Gd2S3-type scandium sesquioxide
functional: evGW0@r2SCAN
computed band gap: 4.48 eV
measured: Sc2O3 (Ia-3): band gap 6.0 eV (approximate)

SnWO4 [P21/c], holes
functional: HSE06 + spin-orbit coupling
thermopower at 600 K for a doping level of 1e+18 cm⁻³: 723 uV/K
thermopower at 600 K for a doping level of 1e+19 cm⁻³: 525 uV/K
thermopower at 600 K for a doping level of 1e+20 cm⁻³: 326 uV/K
thermopower at 600 K for a doping level of 1e+21 cm⁻³: 132 uV/K

AuGaS2 [I-42d, No. 122]
functional: r2SCAN+SOC
remark: doubtful: the gap is so narrow that the bands may be inverted
m_h* (harmonic average over directions): 0.149 mₑ

Cu12Fe17RuO40 [C2/m, No. 12]
functional: r²SCAN
modulus of elasticity in shear: 60 GPa
Young's modulus E: 162 GPa